1. C<sub>30</sub>H<sub>24</sub>CoN<sub>4</sub>O<sub>8</sub> (space group No. 2): r2SCAN+rVV10 cell volume 633.1 Å³, number of formula units Z 1
2. HgPdBa (space group No. 194): r2SCAN meta-GGA cell volume (Z = 2) 173.6 Å³, volume per atom 28.94 Å³
3. WTaC<sub>2</sub> (space group No. 166): DFT (PBE) cell volume (hexagonal axes, Z = 3) 130.3 Å³
4. InPd<sub>3</sub> (space group No. 221): DFT-LDA cell volume 60.78 Å³, number of atoms in the cell 4
5. WZn<sub>2</sub>O<sub>5</sub> (space group No. 63): r2SCAN meta-GGA cell volume 391.7 Å³, number of atoms in the cell 32, volume per atom 12.24 Å³
6. CeOsSi3 (space group I4mm): revTPSS cell volume 171.6 Å³, number of formula units Z 2
7. FeW<sub>2</sub>B<sub>2</sub> (space group No. 127): r2SCAN meta-GGA cell volume 105.1 Å³, number of formula units Z 2, volume per atom 10.51 Å³
8. Cr<sub>5</sub>Co<sub>3</sub>O<sub>12</sub> (space group No. 146): DFT (PBE) cell volume (hexagonal axes, Z = 3) 561.6 Å³, volume per atom 9.360 Å³